First-principles data

Ti₂WSn (space group P4/mmm) | r²SCAN | nearest neighbours (Ti–W): 2.76 Å | nearest neighbours (Ti–Sn): 2.89 Å
ordered Ga₀.₇₅Al₀.₂₅P (space group P4̄3m), hole carriers | HSE06 + SOC | Seebeck coefficient at 900 K (doping 1e+18 per cm³): 693 μV/K | Seebeck coefficient at 900 K (doping 1e+19 per cm³): 495 μV/K | Seebeck coefficient at 900 K (doping 1e+20 per cm³): 300 μV/K | Seebeck coefficient at 900 K (doping 1e+21 per cm³): 125 μV/K
NiPtCuSn (space group Pmmm) | r²SCAN | nearest neighbours (Ni–Sn): 2.68 Å | nearest neighbours (Pt–Cu): 2.68 Å
GaTi4N3 (space group P63/mmc) | r²SCAN | resistivity rise at 300 K: 0.45 % per K | resistivity at 77 K: 3.3 μΩ cm | resistivity of 8nm wire along best of three axes at 300 K: 100 μΩ cm | current weighted mean free path at 300 K: 11 nm | Drude lifetime at 300 K: 36 fs | electronic thermal conductivity by Wiedemann Franz at 300 K: 15 W/(m K)
La₂Si₃O₉ (space group C2/m), (112̄) surface, O-terminated, with O and 2 O beneath, from the bulk band edges | r²SCAN | surface electron affinity: 2.10 eV
COS (space group R3m) | r2SCAN+rVV10 | formation energy: -0.53 eV/atom
Li3RuCl8 (space group C222) | r²SCAN | electron effective mass: 6.20 m_e
Co(110) (Fm3̄m) deposited on SrN₆(011) (Fddd) | r2SCAN+rVV10 (remark: this method failed a lab check: work of separation) | work of separation: 1.06 J/m²
Tl4Sb2O5 (space group Cm) | r2SCAN + SOC | valence spin splitting: 5 meV | valence spin splitting coefficient α: 0.10 eV Å | conduction spin splitting: 0.00 meV | conduction spin splitting coefficient α: 0.08 eV Å
ScCuZnIn (space group F4̄3m) | r²SCAN | absorption of a small sphere in water (400 to 700 nm): 13 μm²/μm³ | absorption of a small sphere in water (700 to 1350 nm): 6.6 μm²/μm³
Cs₂CeCu₂Se₄ (space group C2/m) | r2SCAN+rVV10 | distance to the next valence band: 0.05 eV
PdPtF₆ (space group P2₁/c) | r²SCAN | bulk modulus: 40 GPa